First-principles data

CsPdPuCl₆ in P312, no. 149 / r2SCAN+U / field gradient Vzz (Cs) -6.23 ×10²¹ V/m² / field gradient's asymmetry (Cs) 0.10 / quadrupole coupling size (Cs) 0.517 MHz / highest NQR line (Cs) 0.111 MHz / field gradient Vzz (Cl) 8.90 ×10²¹ V/m² / field gradient's asymmetry (Cl) 0.57
MnSn₂SbO₈ in Cmmm, no. 65 / r2SCAN+U / field gradient Vzz (Sb) -3.20 ×10²¹ V/m² / field gradient's asymmetry (Sb) 0.14 / quadrupole coupling size (Sb) 42.0 MHz / highest NQR line (Sb) 12.5 MHz
Mg₂Rh₄AlSi in P4/mmm, no. 123 / r²SCAN / field gradient Vzz (Rh) -0.65 ×10²¹ V/m² / field gradient's asymmetry (Rh) 0.97 / field gradient Vzz (Al) -0.05 ×10²¹ V/m² / field gradient's asymmetry (Al) 0.00 / quadrupole coupling size (Al) 0.189 MHz / highest NQR line (Al) 0.057 MHz
NaMgSbCl6 in P-31c / r2SCAN+rVV10 / field gradient Vzz (Na) -0.021 ×10²¹ V/m² / field gradient's asymmetry (Na) 0.00 / quadrupole coupling size (Na) 0.052 MHz / highest NQR line (Na) 0.026 MHz / field gradient Vzz (Mg) 0.02 ×10²¹ V/m² / field gradient's asymmetry (Mg) 0.00